Calculations on CrNiSe4 (C2/m, #12) with r²SCAN+rVV10 yield a Φ_monolayer of 5.75 eV, a monolayer thickness t (top to bottom atomic plane) of 2.93 Å, an interlayer distance in the bulk crystal of 5.40 Å and a closest atomic contact between neighboring layers of 3.35 Å.

Calculations on VHfS4 (C2/m, #12) with r²SCAN+rVV10 yield a Φ_monolayer of 6.25 eV, a net magnetic moment of the monolayer of 1 μB per formula unit, a monolayer thickness t (top to bottom atomic plane) of 2.93 Å, a layer strain upon isolation from the bulk of 0.0 % and an interlayer distance in the bulk crystal of 5.80 Å.